Q: What does r2SCAN give for Li2TcCl6 (P-31c)?
A: The unit cell volume (Z = 2) is 382.5 Å³.

Task: estimate the PET-OMAD-S+D3(BJ) (machine-learned potential) result for SeO3 (Pnna).
Answer: unit cell volume 165.1 Å³, number of formula units Z 4 and volume per atom 10.32 Å³